crystal	space group	system	method	mean isomer shift against Ir metal [mm/s]
Sr2Ir3O8	C2/m	193Ir Mössbauer spectrum	r²SCAN	-0.78
Ti3Ir4Al8	Fm-3m	193Ir nuclear gamma resonance (NGR) spectrum	r²SCAN	1.05
TaIrTe4	Pmn2_1	193Ir nuclear gamma resonance (NGR) spectrum	r2SCAN+rVV10	-0.64
ScIrSn	P-62m	193Ir nuclear gamma resonance (NGR) spectrum	r²SCAN	0.34
La3Mg7Ir4	C2/m	193Ir nuclear gamma resonance (NGR) spectrum	r²SCAN	1.80
SrIr	P63/mmc	193Ir Mössbauer spectrum	r2SCAN+rVV10	2.38
Ti5TaIr6	Immm	193Ir nuclear gamma resonance (NGR) spectrum	r²SCAN	1.20
FeRu4Ir3	Pmn2_1	193Ir nuclear gamma resonance (NGR) spectrum	r²SCAN	0.83